Computed values

Q: What does r²SCAN give for ErPtF7 [P21/c, #14]?
A: The elastic constant C44 is 58.5 GPa, the elastic constant C55 is 53.9 GPa, the elastic constant C66 is 42.8 GPa, the elastic constant C15 is 24.3 GPa, the elastic constant C25 is -20.1 GPa and the elastic constant C35 is -2.5 GPa.

Q: What does r2SCAN+rVV10 give for beta-TeO2 [Pbca]?
A: The Te RMS displacement per axis at 0 K is 0.036 Å and the O RMS displacement per axis at 0 K is 0.061 Å.

Q: What does r2SCAN+U give for NaLiPuBr6 [P-31c, #163]?
A: The volume is 30.9 A^3/atom.

Task: estimate the PBEsol result for LiNbO3-type TiNiO3 (remark: not the ground state).
Answer: Voigt–Reuss–Hill shear modulus 77.05 GPa, Young's modulus (Voigt–Reuss–Hill average) 205.7 GPa, elastic stiffness coefficient c11 320.6 GPa, elastic stiffness coefficient c12 156.1 GPa, elastic stiffness coefficient c13 155.7 GPa and elastic stiffness coefficient c33 293.6 GPa